First-principles data

Within r²SCAN, cubic CsPbF3 is found to have a volume of the conventional unit cell of 113.0 Å³ and a number of atoms in the cell of 5.